Computed values

When ordered Hf0.5Zr2.5Ru2 [P4/mmm, #123] is calculated with DFT (r2SCAN), the DOS at EF is 0.44 per eV per atom.
When Mg5Pd3 [P-62m, #189] is calculated with DFT (r2SCAN), the DOS at EF is 0.34 per eV per atom.